First-principles data

compound; symmetry; theory; remark; result
Cr5Te4Se4; C2/m, monoclinic; r²SCAN; -; "Drude plasma energy ħΩ_p 2.00 eV; root mean square (RMS) electron velocity on the Fermi surface 3.12 ×10⁵ m/s; ρ_0 × λ 42.8 ×10⁻¹⁶ Ω m²; minimum plasma energy ħω_p 1.83 eV; ω_p,max 2.19 eV; ρ_0λ along the best axis 37.9 ×10⁻¹⁶ Ω m²"
ScHf2Rh; Immm; r²SCAN; -; "Drude plasma energy ħΩ_p 4.25 eV; root mean square (RMS) electron velocity on the Fermi surface 4.75 ×10⁵ m/s; ρ_0 × λ 13.7 ×10⁻¹⁶ Ω m²; minimum plasma energy ħω_p 3.51 eV; ω_p,max 5.42 eV; ρ_0λ along the best axis 8.75 ×10⁻¹⁶ Ω m²"
Rh2Sb; Pnma, orthorhombic; r²SCAN; -; "ε_1 at 633 nm 0.74; imaginary part of the dielectric function at 633 nm 22"
amorphous P10Se77S13 (at.%); -; r²SCAN+rVV10; a learned potential made the glass; "clamped-ion relative permittivity 6.72; ε_s 8.40"
half-Heusler MgNiBi; -; derived from the RPA on a second structure type (on r²SCAN's orbitals); -; absolute value of ΔE_RPA relative to the ZrBeSi structure type 195 meV atom⁻¹
CaAuGaAl; Amm2, orthorhombic; r²SCAN; -; density of states at the Fermi level with spin-orbit coupling 0.27 per eV per atom
KFeHf2O6; Amm2; WC; not the ground state; total magnetic moment per atom 0.50 μ_B/atom
B2 YbRu; -; r²SCAN; metallic, and in good metals electrons carry most of the heat; "bulk/shear modulus ratio 2.45; v_l 3.84 km s⁻¹; transverse elastic wave velocity v_t 1.98 km s⁻¹; average sound speed v_avg 2.21 km s⁻¹; θ_D 249 K; minimum lattice thermal conductivity 0.62 W m-1 K-1"